Ir₈V (No. 139) by MACE-MPA-0 (machine-learned potential) → B_0 395 GPa
Cd₂H₂Mg₃O₆ (No. 164) by r2SCAN+rVV10 → electron DOS mass m_de 0.38 m₀, effective density of states at the conduction band edge at 300 K 5.8e+18 per cm³, CB1–CB2 separation 1.04 eV, valence-band hole effective mass 3.5 m₀, density of states effective mass of holes 5.7 m₀, hole effective density of states (Nv) at 300 K 3.4e+20 per cm³
BaIn₃Ru (No. 221) by r2SCAN → formation energy per atom -0.39 eV atom⁻¹
O₂Sr (No. 71), +2% uniaxial strain along [100], other dimensions held by HSE06 → theoretical lowest direct bandgap 4.413 eV, total energy per atom referenced to zero strain 2.136 meV per atom, tension-positive uniaxial stress 2.453 GPa
MnNa₄O₆Sb (No. 1) by r2SCAN+U → manganese electric field gradient (V_zz) -4.03 ×10²¹ V/m², η of the EFG at Mn 0.59, magnitude of C_Q(Mn) 32.2 MHz, maximum manganese nuclear quadrupole resonance (NQR) frequency 9.11 MHz, antimony electric field gradient (V_zz) 6.81 ×10²¹ V/m², η of the EFG at Sb 0.30
SrPd12P6 (R-3m) by r2SCAN → mean atomic volume 16.3 A^3/atom
KAg3ZrSe4 (P-43m), +1.6% uniaxial strain along [110], other dimensions held by LDA → theoretical lowest direct bandgap 1.545 eV
GeLi₂PbS₃Se (No. 8) by MACE-MPA-0 (machine-learned potential) → formation energy per atom -0.80 eV atom⁻¹
ClLaS (No. 14) by r2SCAN+rVV10 shifted to the HSE06 gap → zero-frequency electronic refractive index 2.12, high-frequency dielectric constant ε_∞ 4.50, refractive index at a wavelength of 589 nm 2.20, long-wavelength birefringence 0.108, birefringence at 589 nm 0.134, ν_d 18
CoGeHf₂ (No. 11) by HSE06 → formation energy per atom -0.47 eV atom⁻¹
Pd₆Si₄Sr (No. 187) by r2SCAN → mean atomic volume 15.7 A^3/atom
C-type O₃Y₂, (Ca_Y + Al_Y) complex by HSE06 (remark: the host may rearrange around Al_Y–Ca_Y(+1); shallow levels aren't counted) → highest stable charge state 1 e